Simulation summary

HSE06 + spin-orbit coupling run on Bi4As2S3 [#164], conduction-band electrons finished: highest power factor normalised by the relaxation time at room temperature with a Seebeck coefficient of magnitude no less than 100 microvolts per K = 2.3 ×10¹⁰ W/(m K² s), highest power factor normalised by the relaxation time at 600 K with a Seebeck coefficient of magnitude no less than 100 microvolts per K = 6.0 ×10¹⁰ W/(m K² s)
r²SCAN + spin-orbit coupling run on Zn2SrN2 [#164], conduction-band electrons finished: maximum power factor per unit relaxation time (PF/τ) at room temperature = 1.4 ×10¹⁰ W/(m K² s), maximum power factor per unit relaxation time (PF/τ) at 600 K = 3.9 ×10¹⁰ W/(m K² s), maximum power factor per unit relaxation time (PF/τ) at 900 K = 7.1 ×10¹⁰ W/(m K² s)
r²SCAN + spin-orbit coupling run on Mg2Sr2P3 [#12], conduction-band electrons (remark: The undoped crystal's own electrons and holes change the coefficient by 10 μV/K or more up to 10¹⁹ per cm³ at 900 K, and the second set's often at heavier doping and lower temperature too. Those values hang on the gap, and on giving electrons and holes the same relaxation time. r2SCAN usually makes a gap too narrow. HSE06 gives these bands a gap of 1.10 eV) finished: maximum power factor per unit relaxation time (PF/τ) at room temperature = 6.4 ×10¹⁰ W/(m K² s), maximum power factor per unit relaxation time (PF/τ) at 600 K = 14 ×10¹⁰ W/(m K² s), maximum power factor per unit relaxation time (PF/τ) at 900 K = 19 ×10¹⁰ W/(m K² s)
HSE06 + spin-orbit coupling run on rock-salt MgO, mobile holes (h⁺) finished: maximum power factor per unit relaxation time (PF/τ) at room temperature = 20 ×10¹⁰ W/(m K² s), maximum power factor per unit relaxation time (PF/τ) at 600 K = 52 ×10¹⁰ W/(m K² s), maximum power factor per unit relaxation time (PF/τ) at 900 K = 81 ×10¹⁰ W/(m K² s)
HSE06 + spin-orbit coupling run on orthorhombic BeSiN2 [#33], mobile holes (h⁺) finished: maximum power factor per unit relaxation time (PF/τ) at room temperature = 17 ×10¹⁰ W/(m K² s), maximum power factor per unit relaxation time (PF/τ) at 600 K = 45 ×10¹⁰ W/(m K² s), maximum power factor per unit relaxation time (PF/τ) at 900 K = 68 ×10¹⁰ W/(m K² s)
r²SCAN + spin-orbit coupling run on ZnBeSe2 [Pmn21], electrons finished: highest power factor normalised by the relaxation time at room temperature with a Seebeck coefficient of magnitude no less than 100 microvolts per K = 24 ×10¹⁰ W/(m K² s)
r²SCAN + spin-orbit coupling run on Ti5Na4O12 [#12], conduction-band electrons (remark: The electrons are so heavy that they may hop rather than move in bands, which the calculation assumes) finished: maximum power factor per unit relaxation time (PF/τ) at room temperature = 13 ×10¹⁰ W/(m K² s), maximum power factor per unit relaxation time (PF/τ) at 600 K = 22 ×10¹⁰ W/(m K² s), maximum power factor per unit relaxation time (PF/τ) at 900 K = 25 ×10¹⁰ W/(m K² s)
r²SCAN + spin-orbit coupling run on BaSi2O2N2 [#60], conduction-band electrons finished: maximum power factor per unit relaxation time (PF/τ) at room temperature = 8.1 ×10¹⁰ W/(m K² s), maximum power factor per unit relaxation time (PF/τ) at 600 K = 16 ×10¹⁰ W/(m K² s), maximum power factor per unit relaxation time (PF/τ) at 900 K = 24 ×10¹⁰ W/(m K² s)